a-Ge48Se40Si12; r2SCAN+rVV10 (remark: a learned potential made the glass; this method failed its lab check; its conductivities tend to be low); diffuson thermal conductivity (Allen-Feldman) at 300 K: 0.238 W/mK; thermal diffusivity α at 300 K: 0.157 mm²/s
a-Ta0.84Zr0.16O2.42; r2SCAN+rVV10 (remark: a learned potential made the glass; this method failed its lab check; its conductivities tend to be low); diffuson thermal conductivity (Allen-Feldman) at 300 K: 0.712 W/mK; thermal diffusivity α at 300 K: 0.317 mm²/s
a-C0.35H0.34Si0.31 (1.958 g/cc); r2SCAN+rVV10 (remark: a learned potential made the glass; this method failed its lab check; its conductivities tend to be low); diffuson thermal conductivity (Allen-Feldman) at 300 K: 0.737 W/mK; thermal diffusivity α at 300 K: 0.422 mm²/s
a-P13S63Se24; r2SCAN+rVV10 (remark: a learned potential made the glass; this method failed its lab check; its conductivities tend to be low); diffuson thermal conductivity (Allen-Feldman) at 300 K: 0.139 W/mK; thermal diffusivity α at 300 K: 0.106 mm²/s
a-Si0.51Al0.49OxNy (N/(N+O) = 0.31); r2SCAN+rVV10 (remark: a learned potential made the glass; this method failed its lab check; its conductivities tend to be low); diffuson thermal conductivity (Allen-Feldman) at 300 K: 1.23 W/mK; thermal diffusivity α at 300 K: 0.566 mm²/s
amorphous Ti60Si20La14Hf6 oxide; r2SCAN+rVV10 (remark: a learned potential made the glass; this method failed its lab check; its conductivities tend to be low); diffuson thermal conductivity (Allen-Feldman) at 300 K: 0.930 W/mK; thermal diffusivity α at 300 K: 0.385 mm²/s
amorphous Ta68Si13Ti13Ga6 oxide; r2SCAN+rVV10 (remark: a learned potential made the glass; this method failed its lab check; its conductivities tend to be low); diffuson thermal conductivity (Allen-Feldman) at 300 K: 0.671 W/mK; thermal diffusivity α at 300 K: 0.312 mm²/s
a-Hf0.74Ti0.14La0.12O1.94; r2SCAN+rVV10 (remark: a learned potential made the glass; this method failed its lab check; its conductivities tend to be low); diffuson thermal conductivity (Allen-Feldman) at 300 K: 0.807 W/mK; thermal diffusivity α at 300 K: 0.324 mm²/s